1. r-BN (space group #160), strained +3% in shear between [1-100] and [11-20]: rVV10 strain energy 8.662 meV atom⁻¹, shearing stress (τ) 10.26 GPa
2. NiBe (space group #221): RPA on RPBE's orbitals, for r2SCAN's lowest face surface energy in the random phase approximation 2.54 J m-2